r²SCAN+DMFT at 600 K with a fixed double counting predicts that intermetallic ScFe4Ga8 in I4/mmm, tetragonal (double counting: fixed, bands: r2scan, kelvin: 600) has a magnetic-ion contribution to the states at the poorer edge of the DMFT gap (0 if there is no gap or a wide band sets it) of 0.00 %.
HISS+SOC gives Cs2Li4BrCl5 in I-42m, tetragonal (remark: doubtful) a hole eff. mass (directional harmonic avg.) of 1.839 m₀.
DFT (r2SCAN) predicts that BiInO2 (bismuth indium oxide) in P6_3/mmc, hexagonal has a visible light transmission (VLT) through a 10 nm film of 65 %, a width of the hyperbolic frequency range of 0.98 eV and an average interband ε₂ between 800 and 2500 nm of 0.23.
r²SCAN+rVV10 predicts that amorphous As31Si11Se31S27 (remark: a learned potential made the glass) has an average Born effective charge of As of 1.34 e, an average Born effective charge of S of -1.37 e, an average Born effective charge of Se of -1.07 e and an average Born effective charge of Si of 2.52 e.
r²SCAN shifted to the HSE06 gap predicts that Sr3Th2NpN6 (strontium thorium neptunium nitride) in C2/m, monoclinic has a calculated E_onset − Eg of 0.01 eV, a direct absorption edge (α = 10 μm⁻¹) of 2.70 eV, a direct optical absorption coefficient α at λ = 589 nm of 7.4 per μm and an ideal PCE at 0.5 μm absorber thickness (direct transitions only) of 32.5 %.
HSE06 with spin–orbit coupling predicts that CdZnTe2 (cadmium zinc telluride) in Cm, monoclinic has an intrinsic thermopower at 900 K of -554 μV K⁻¹.
DFT (r2SCAN) predicts that intermetallic Ga2Al in C2/m, monoclinic has an ε2^inter(3 eV) of 8.6 and an ε2^inter(5 eV) of 1.7.
DFT (r2SCAN) gives MgBeSi2As4 in I-4, tetragonal an electron–LO-phonon coupling constant αe of 0.169, an electron polaron stabilization energy of 8.3 meV, an electron polaron mass of 0.40 m₀, a Fröhlich coupling constant α for holes of 0.212 and a polaron binding energy for holes of 10 meV.
DFT (PBEsol) predicts that the neutral point defect Vac_Al (next to 6 Al, 2 Cu, 3 Mo and 1 W) in intermetallic WMo3Cu2Al10 in Cmmm, orthorhombic (32-atom supercell) has a density of electronic states g(E) within roughly 0.4 eV on either side of the Fermi level of 0.468 states/eV per atom.
HSE06+D3 gives ThPo2 in P-3m1 a ΔHf of -1.0 eV/atom.
r²SCAN+rVV10 with HSE06 band edges predicts that I-43m Li3NbO4(100) on P4mm BaTiO3(100) has a VBO (Li3NbO4 relative to BaTiO3) of -0.244 eV and a CBO (Li3NbO4 relative to BaTiO3) of 1.96 eV.
DFT (r2SCAN) predicts that La4AcN5 in Immm has a mean atoms-in-molecules (AIM) charge on La of 1.81 e, a mean atoms-in-molecules (AIM) charge on Ac of 1.93 e and a mean atoms-in-molecules (AIM) charge on N of -1.84 e.